Calculated properties

1. PN2H (space group P212121), electrons: HSE06 + spin-orbit coupling (PF/τ)_max (300 K) 10 ×10¹⁰ W/(m K² s), (PF/τ)_max (600 K) 28 ×10¹⁰ W/(m K² s), (PF/τ)_max (900 K) 47 ×10¹⁰ W/(m K² s)
2. Sr6TeSe2S3 (space group C2/m), holes: r2SCAN + spin-orbit coupling (PF/τ)_max (300 K) 4.5 ×10¹⁰ W/(m K² s), (PF/τ)_max (600 K) 10 ×10¹⁰ W/(m K² s), (PF/τ)_max (900 K) 15 ×10¹⁰ W/(m K² s)
3. orthorhombic TiSn7O16 (space group #71), hole-type charge carriers: HSE06 + spin-orbit coupling (PF/τ)_max (300 K) 4.8 ×10¹⁰ W/(m K² s), (PF/τ)_max (600 K) 12 ×10¹⁰ W/(m K² s), (PF/τ)_max (900 K) 16 ×10¹⁰ W/(m K² s)
4. tetragonal YSc(AsO4)2 (space group #119), conduction-band electrons: r2SCAN + spin-orbit coupling (PF/τ)_max (300 K) 7.7 ×10¹⁰ W/(m K² s), (PF/τ)_max (600 K) 23 ×10¹⁰ W/(m K² s), (PF/τ)_max (900 K) 36 ×10¹⁰ W/(m K² s)
5. tetragonal Cs3CdBr5 (space group #140), conduction-band electrons: r2SCAN + spin-orbit coupling (PF/τ)_max (300 K) 2.8 ×10¹⁰ W/(m K² s), (PF/τ)_max (600 K) 7.0 ×10¹⁰ W/(m K² s), (PF/τ)_max (900 K) 10 ×10¹⁰ W/(m K² s)
6. cubic NdRh3C (space group #221), conduction-band electrons: HSE06 (PF/τ)_max (300 K) 0.54 ×10¹⁰ W/(m K² s), (PF/τ)_max (600 K) 2.0 ×10¹⁰ W/(m K² s), (PF/τ)_max (900 K) 3.9 ×10¹⁰ W/(m K² s)
7. Ca2ScGaS5 (space group Cmc21), holes: HSE06 + spin-orbit coupling (PF/τ)_max (300 K) 6.2 ×10¹⁰ W/(m K² s), (PF/τ)_max (600 K) 16 ×10¹⁰ W/(m K² s), (PF/τ)_max (900 K) 25 ×10¹⁰ W/(m K² s)
8. Ba3Ga3NbSi2O14 (space group P321), holes: HSE06 + spin-orbit coupling (PF/τ)_max (300 K) 7.4 ×10¹⁰ W/(m K² s), (PF/τ)_max (600 K) 7.8 ×10¹⁰ W/(m K² s), (PF/τ)_max (900 K) 7.8 ×10¹⁰ W/(m K² s)
9. orthorhombic AuTe2I (space group #51), hole-type charge carriers: r2SCAN + spin-orbit coupling (remark: The undoped crystal's own electrons and holes change the coefficient by 10 μV/K or more up to 10²⁰ per cm³ at 300 K, up to 10²⁰ at 600 K and up to 10²⁰ at 900 K, and the second set's often at heavier doping and lower temperature too. Those values hang on the overlap, and on giving electrons and holes the same relaxation time. r2SCAN can close a real gap. HSE06 gives these bands no gap) (PF/τ)_max (300 K) 2.2 ×10¹⁰ W/(m K² s), (PF/τ)_max (600 K) 9.0 ×10¹⁰ W/(m K² s), (PF/τ)_max (900 K) 17 ×10¹⁰ W/(m K² s)
10. ZnGa2S4 (space group P-42m), holes: r2SCAN + spin-orbit coupling (PF/τ)_max (300 K) 29 ×10¹⁰ W/(m K² s), (PF/τ)_max (600 K) 74 ×10¹⁰ W/(m K² s), (PF/τ)_max (900 K) 100 ×10¹⁰ W/(m K² s)
11. antiperovskite Ca3SnO (space group Pm-3m), holes: r2SCAN + spin-orbit coupling (remark: The undoped crystal's own electrons and holes change the coefficient by 10 μV/K or more up to 10¹⁸ per cm³ at 300 K, up to 10¹⁹ at 600 K and up to 10¹⁹ at 900 K, and the second set's often at heavier doping and lower temperature too. Those values hang on the gap, and on giving electrons and holes the same relaxation time. r2SCAN usually makes a gap too narrow. HSE06 gives these bands a gap of 0.23 eV) peak thermoelectric power factor per relaxation time at room temperature for a thermopower magnitude of 100 μV/K or more 2.0 ×10¹⁰ W/(m K² s), peak thermoelectric power factor per relaxation time at 600 K for a thermopower magnitude of 100 μV/K or more 9.2 ×10¹⁰ W/(m K² s), peak thermoelectric power factor per relaxation time at 900 K for a thermopower magnitude of 100 μV/K or more 25 ×10¹⁰ W/(m K² s)
12. monoclinic ZrGe2O6 (space group #15), conduction-band electrons: r2SCAN + spin-orbit coupling (PF/τ)_max (300 K) 7.7 ×10¹⁰ W/(m K² s), (PF/τ)_max (600 K) 19 ×10¹⁰ W/(m K² s), (PF/τ)_max (900 K) 27 ×10¹⁰ W/(m K² s)
13. monoclinic As2Te5 (space group #12), conduction-band electrons: r2SCAN + spin-orbit coupling (remark: The undoped crystal's own electrons and holes change the coefficient by 10 μV/K or more up to 10²⁰ per cm³ at 300 K, up to 10²⁰ at 600 K and up to 10²⁰ at 900 K, and the second set's often at heavier doping and lower temperature too. Those values, of which some even have their sign reversed, hang on the overlap, and on giving electrons and holes the same relaxation time. r2SCAN can close a real gap. HSE06 gives these bands no gap) peak thermoelectric power factor per relaxation time at 600 K for a thermopower magnitude of 100 μV/K or more 23 ×10¹⁰ W/(m K² s), peak thermoelectric power factor per relaxation time at 900 K for a thermopower magnitude of 100 μV/K or more 45 ×10¹⁰ W/(m K² s)
14. hexagonal KMo3S3 (space group #176), conduction-band electrons: r2SCAN + spin-orbit coupling (remark: The undoped crystal's own electrons and holes change the coefficient by 10 μV/K or more up to 10²⁰ per cm³ at 300 K, up to 10²⁰ at 600 K and up to 10²⁰ at 900 K, and the second set's often at heavier doping and lower temperature too. Those values hang on the overlap, and on giving electrons and holes the same relaxation time. r2SCAN can close a real gap. HSE06 gives these bands no gap) (PF/τ)_max (600 K) 4.0 ×10¹⁰ W/(m K² s), (PF/τ)_max (900 K) 2.0 ×10¹⁰ W/(m K² s)
15. Na2Pt(OH)6 (space group P-3), holes: r2SCAN + spin-orbit coupling (remark: The holes are so heavy that they may hop rather than move in bands, which the calculation assumes) (PF/τ)_max (300 K) 8.9 ×10¹⁰ W/(m K² s), (PF/τ)_max (600 K) 6.2 ×10¹⁰ W/(m K² s), (PF/τ)_max (900 K) 4.7 ×10¹⁰ W/(m K² s)
16. LaWBO6 (space group P21), holes: HSE06 + spin-orbit coupling (PF/τ)_max (300 K) 19 ×10¹⁰ W/(m K² s), (PF/τ)_max (600 K) 36 ×10¹⁰ W/(m K² s), (PF/τ)_max (900 K) 43 ×10¹⁰ W/(m K² s)
17. Ge3F8 (space group P21/c), holes: r2SCAN + spin-orbit coupling (PF/τ)_max (300 K) 8.5 ×10¹⁰ W/(m K² s), (PF/τ)_max (600 K) 15 ×10¹⁰ W/(m K² s), (PF/τ)_max (900 K) 19 ×10¹⁰ W/(m K² s)
18. InGeSe (space group R-3m), electrons: HSE06 + spin-orbit coupling peak thermoelectric power factor per relaxation time at 600 K for a thermopower magnitude of 100 μV/K or more 2.9 ×10¹⁰ W/(m K² s), peak thermoelectric power factor per relaxation time at 900 K for a thermopower magnitude of 100 μV/K or more 6.3 ×10¹⁰ W/(m K² s)
19. tetragonal AgHg2GaS4 (space group #121), hole-type charge carriers: r2SCAN + spin-orbit coupling (remark: The undoped crystal's own electrons and holes change the coefficient by 10 μV/K or more up to 10¹⁸ per cm³ at 600 K and up to 10¹⁹ at 900 K, and the second set's often at heavier doping and lower temperature too. Those values, of which some even have their sign reversed, hang on the gap, and on giving electrons and holes the same relaxation time. r2SCAN usually makes a gap too narrow. HSE06 gives these bands a gap of 1.20 eV) peak thermoelectric power factor per relaxation time at room temperature for a thermopower magnitude of 100 μV/K or more 15 ×10¹⁰ W/(m K² s)
20. orthorhombic HgCd2Te3 (space group #36), hole-type charge carriers: r2SCAN + spin-orbit coupling (remark: The undoped crystal's own electrons and holes change the coefficient by 10 μV/K or more up to 10¹⁸ per cm³ at 600 K and up to 10¹⁹ at 900 K, and the second set's often at heavier doping and lower temperature too. Those values, of which some even have their sign reversed, hang on the gap, and on giving electrons and holes the same relaxation time. r2SCAN usually makes a gap too narrow. HSE06 gives these bands a gap of 0.76 eV) (PF/τ)_max (300 K) 4.6 ×10¹⁰ W/(m K² s), (PF/τ)_max (600 K) 13 ×10¹⁰ W/(m K² s), (PF/τ)_max (900 K) 24 ×10¹⁰ W/(m K² s)
21. ZnBeSe2 (space group I-42d), electrons: HSE06 + spin-orbit coupling peak thermoelectric power factor per relaxation time at room temperature for a thermopower magnitude of 100 μV/K or more 4.8 ×10¹⁰ W/(m K² s), peak thermoelectric power factor per relaxation time at 600 K for a thermopower magnitude of 100 μV/K or more 26 ×10¹⁰ W/(m K² s)
22. monoclinic Bi4V2O11 (space group #8), hole-type charge carriers: HSE06 + spin-orbit coupling (PF/τ)_max (300 K) 8.8 ×10¹⁰ W/(m K² s), (PF/τ)_max (600 K) 14 ×10¹⁰ W/(m K² s), (PF/τ)_max (900 K) 16 ×10¹⁰ W/(m K² s)
23. monoclinic AuGeAs (space group #5), conduction-band electrons: r2SCAN + spin-orbit coupling (remark: The undoped crystal's own electrons and holes change the coefficient by 10 μV/K or more up to 10¹⁹ per cm³ at 600 K and up to 10²⁰ at 900 K, and the second set's often at heavier doping and lower temperature too. Those values hang on the gap, and on giving electrons and holes the same relaxation time. r2SCAN usually makes a gap too narrow. HSE06 gives these bands a gap of 0.46 eV) peak thermoelectric power factor per relaxation time at room temperature for a thermopower magnitude of 100 μV/K or more 13 ×10¹⁰ W/(m K² s)
24. monoclinic Sr6Te3SeS2 (space group #12), conduction-band electrons: r2SCAN + spin-orbit coupling (PF/τ)_max (300 K) 10 ×10¹⁰ W/(m K² s), (PF/τ)_max (600 K) 27 ×10¹⁰ W/(m K² s), (PF/τ)_max (900 K) 46 ×10¹⁰ W/(m K² s)
25. MgTi2O2(PO4)2 (space group P21/c), holes: r2SCAN + spin-orbit coupling (PF/τ)_max (300 K) 17 ×10¹⁰ W/(m K² s), (PF/τ)_max (600 K) 24 ×10¹⁰ W/(m K² s), (PF/τ)_max (900 K) 24 ×10¹⁰ W/(m K² s)
26. AgNO3 (space group Pbca), holes: r2SCAN + spin-orbit coupling (PF/τ)_max (300 K) 5.3 ×10¹⁰ W/(m K² s), (PF/τ)_max (600 K) 7.3 ×10¹⁰ W/(m K² s)
27. erniggliite (Tl2SnAs2S6), hole-type charge carriers: HSE06 + spin-orbit coupling (PF/τ)_max (300 K) 38 ×10¹⁰ W/(m K² s), (PF/τ)_max (600 K) 66 ×10¹⁰ W/(m K² s), (PF/τ)_max (900 K) 78 ×10¹⁰ W/(m K² s)
28. tetragonal La3Si6N11 (space group #100), hole-type charge carriers: r2SCAN + spin-orbit coupling (PF/τ)_max (300 K) 4.8 ×10¹⁰ W/(m K² s), (PF/τ)_max (600 K) 9.3 ×10¹⁰ W/(m K² s), (PF/τ)_max (900 K) 11 ×10¹⁰ W/(m K² s)
29. rhombohedral Ba2CuO2Br (space group #166), hole-type charge carriers: HSE06 + spin-orbit coupling (remark: The holes are so heavy that they may hop rather than move in bands, which the calculation assumes) (PF/τ)_max (300 K) 15 ×10¹⁰ W/(m K² s), (PF/τ)_max (600 K) 19 ×10¹⁰ W/(m K² s), (PF/τ)_max (900 K) 19 ×10¹⁰ W/(m K² s)
30. trigonal SrHfTeO6 (space group #163), conduction-band electrons: r2SCAN + spin-orbit coupling (PF/τ)_max (300 K) 4.1 ×10¹⁰ W/(m K² s), (PF/τ)_max (600 K) 13 ×10¹⁰ W/(m K² s), (PF/τ)_max (900 K) 21 ×10¹⁰ W/(m K² s)
31. triclinic Bi4Nb2O11 (space group #2), hole-type charge carriers: HSE06 + spin-orbit coupling (remark: The holes are so heavy that they may hop rather than move in bands, which the calculation assumes) (PF/τ)_max (300 K) 7.9 ×10¹⁰ W/(m K² s), (PF/τ)_max (600 K) 9.7 ×10¹⁰ W/(m K² s), (PF/τ)_max (900 K) 10 ×10¹⁰ W/(m K² s)
32. In2ThBr6 (space group C2/c), electrons: r2SCAN + spin-orbit coupling (PF/τ)_max (300 K) 4.5 ×10¹⁰ W/(m K² s), (PF/τ)_max (600 K) 4.5 ×10¹⁰ W/(m K² s), (PF/τ)_max (900 K) 4.3 ×10¹⁰ W/(m K² s)